DFT results

## Sn4In2NiY2 (151) in Cmmm, non-spin-polarized
r2SCAN meta-GGA results
surface energy: 0.92 J/m²

## VCrNa2N4 in I-4
r2SCAN meta-GGA results
formation energy: -0.68 eV per atom

## TaC(100) [Fm-3m] on top of RbAlF4(001) [P4/mbm]
r2SCAN+rVV10 results
shortest distance across: 3.34 Å
interface dipole: 0.443 eV

## Pb4AgNi in P4/mmm
HSE06 hybrid DFT results
lowest optical phonon at the zone centre (negative if imaginary): 22.27 cm⁻¹